Simulation summary

Calculations on NOSc2 [#227] with r²SCAN yield a volume of the unit cell of 714.9 Å³, a number of formula units Z of 16 and a volume per atom of 11.17 Å³.
With PBE+D3(BJ), we obtain for SnMo3S8 [P-6m2] a unit cell volume (12 atoms) of 220.0 Å³.
With r²SCAN, we obtain for LiO6SbTe [#163] a cell volume of 219.8 Å³ and a number of formula units Z of 2.
With r²SCAN, we obtain for CrPt12Ti3 [#123] a unit cell volume (16 atoms) of 240.5 Å³ and a volume per atom of 15.03 Å³.
Calculations on MnThI6 [R-3] with r²SCAN+U yield a unit cell volume (hexagonal axes) of 1175 Å³, a number of atoms in the cell of 24 and a volume per atom of 48.97 Å³.
With HSE, we obtain for FeMo(SO4)3 [R-3] a volume of the conventional unit cell (hexagonal axes, 102 atoms) of 1383 Å³.
With LDA, we obtain for ClInS [#160] a volume of the conventional unit cell (hexagonal axes) of 234.2 Å³ and a number of formula units Z of 3.
With GGA-PBEsol, we obtain for AlNbRh2 [#225] a unit cell volume (Z = 4) of 234.9 Å³.
Calculations on LiO6RuSr3 [#167] with r²SCAN yield a conventional cell volume (hexagonal axes, Z = 6) of 893.0 Å³.
Calculations on GeSeO [P31] with OFR2 yield a unit-cell volume of 185.3 Å³, a number of formula units Z of 3 and a volume per atom of 20.59 Å³.
With r²SCAN, we obtain for Zr3Pd4As4 [I-42m] a unit cell volume of 446.1 Å³ and a number of formula units Z of 2.
With HSE06+D3, we obtain for As4HgIn2Si [#121] a unit cell volume of 401.6 Å³, a number of formula units Z of 2 and a volume per atom of 25.10 Å³.
Calculations on S [#63] with optB88-vdW yield a unit-cell volume (8 atoms) of 194.4 Å³.
Calculations on AsCuMg [#216] with r²SCAN yield a volume of the unit cell of 202.2 Å³ and a number of formula units Z of 4.
Calculations on O4SnW [#52] with r²SCAN yield a unit cell volume of 328.9 Å³, a number of atoms in the cell of 24 and a volume per atom of 13.70 Å³.
Calculations on CaC6 [R-3m] with r²SCAN yield a volume of the unit cell (hexagonal axes, Z = 3) of 217.1 Å³.
With SOGGA, we obtain for V4GaC2As [P-6m2] a conventional cell volume of 91.98 Å³, a number of atoms in the cell of 8 and a volume per atom of 11.50 Å³.
With GGA-PBEsol, we obtain for Al4As4CdSe [#160] a volume of the unit cell (hexagonal axes, Z = 3) of 711.3 Å³ and a volume per atom of 23.71 Å³.
Calculations on TlW2MoO8 [P-3m1] with r²SCAN+U yield a cell volume of 218.5 Å³ and a number of formula units Z of 1.
With r²SCAN, we obtain for Br4KRbZn [#63] a unit-cell volume of 1055 Å³, a number of formula units Z of 4 and a volume per atom of 37.68 Å³.
Calculations on GaO3Rh [#160] with r²SCAN yield a unit cell volume (hexagonal axes) of 156.6 Å³ and a number of formula units Z of 3.
Calculations on Al6As5GaSb2 [#160] with PET-MAD-S 1.6 (machine-learned potential) yield a unit cell volume (hexagonal axes, Z = 3) of 1037 Å³.
Calculations on MnMoNiPt [#47] with GGA-PBEsol (remark: doubtful) yield a volume of the conventional unit cell of 51.60 Å³ and a number of formula units Z of 1.
With EAM (force field), we obtain for Al2AuTi3 [#123] a unit cell volume (Z = 1) of 106.2 Å³.